DFT results

compound & case & method & (+1/0) level relative to the valence band maximum [eV] & (+1/0) level's depth below the conduction band minimum [eV] & (0/-1) level relative to the valence band maximum [eV] & (0/-1) level's depth below the conduction band minimum [eV] \\
\hline
bulk Janus 3R-MoSeS & F$_{\mathrm{Se}}$ & DD-RSH-CAM & 0.55 & 0.80 & 1.28 & 0.07 \\